At the r2SCAN+DMFT at 600 K with a fixed double counting level, YCo2Ge [Pnma, no. 62] (double counting: fixed, bands: r2scan, kelvin: 600) shows a resistivity's change with a tenth of the assumed scattering rate of 51 %. According to HISS, Ba8Zn3Cd [C2/m] has a volume of 45.8 Å³/atom. According to r2SCAN + SOC, Li2CaTiO4 [I-42m] has a valence spin splitting of 0.00 meV and a conduction spin splitting of 8 meV. According to DFT (r2SCAN), Ni5GaAl2 [Cmmm] has an electrons per atom (filled shells, Al 3p) of 2.4 and a band centre from the Fermi level (filled shells, Al 3p) of -4.60 eV.